Compound & Space group & Method & Remark & Result \\
\hline
Tl3DyAc2Te6 & C2/m & r²SCAN+rVV10 shifted to the HSE06 gap & 4f levels left out & computed optical absorption onset relative to E_g 0.96 eV; direct absorption edge (α = 10 μm⁻¹) 2.91 eV; linear absorption coefficient (direct transitions, 589 nm) 0.060 per μm; ideal solar cell efficiency for a 0.5 μm thick absorber with direct absorption only 8.1 % \\
monoclinic SnNpBr6 & No. 12 & r²SCAN+rVV10 shifted to the HSE06 gap & - & computed optical absorption onset relative to E_g 0.07 eV; ideal solar cell efficiency for a 0.5 μm thick absorber with direct absorption only 22.8 % \\
tetragonal SnBeK2Se4 & No. 82 & r²SCAN+rVV10 shifted to the HSE06 gap & - & computed optical absorption onset relative to E_g 0.09 eV; direct absorption edge (α = 10 μm⁻¹) 3.27 eV; linear absorption coefficient (direct transitions, 589 nm) 0.00 per μm; ideal solar cell efficiency for a 0.5 μm thick absorber with direct absorption only 8.1 % \\
orthorhombic TiCs2I4 & No. 69 & r²SCAN+U+rVV10 shifted to the HSE06 gap & - & computed optical absorption onset relative to E_g 1.06 eV; direct absorption edge (α = 10 μm⁻¹) 4.26 eV; linear absorption coefficient (direct transitions, 589 nm) 0.00 per μm; ideal solar cell efficiency for a 0.5 μm thick absorber with direct absorption only 2.1 % \\
trigonal RuHfI6 & No. 162 & r²SCAN+rVV10 shifted to the HSE06 gap & - & computed optical absorption onset relative to E_g 0.43 eV; direct absorption edge (α = 10 μm⁻¹) 2.89 eV; linear absorption coefficient (direct transitions, 589 nm) 0.00 per μm; ideal solar cell efficiency for a 0.5 μm thick absorber with direct absorption only 7.0 % \\
tetragonal titanium oxyfluoride & No. 123 & r²SCAN shifted to the HSE06 gap & - & computed optical absorption onset relative to E_g 0.19 eV; direct absorption edge (α = 10 μm⁻¹) 4.06 eV; linear absorption coefficient (direct transitions, 589 nm) 0.00 per μm; ideal solar cell efficiency for a 0.5 μm thick absorber with direct absorption only 0.0 % \\
monoclinic CdAgO2 & No. 12 & r²SCAN shifted to the HSE06 gap & - & computed optical absorption onset relative to E_g 0.27 eV; direct absorption edge (α = 10 μm⁻¹) 1.01 eV; linear absorption coefficient (direct transitions, 589 nm) 44 per μm; ideal solar cell efficiency for a 0.5 μm thick absorber with direct absorption only 18.8 % \\
tetragonal MoSnGaO6 & No. 102 & r²SCAN+U shifted to the HSE06 gap & - & computed optical absorption onset relative to E_g 0.88 eV; direct absorption edge (α = 10 μm⁻¹) 3.44 eV; linear absorption coefficient (direct transitions, 589 nm) 0.00 per μm; ideal solar cell efficiency for a 0.5 μm thick absorber with direct absorption only 6.0 % \\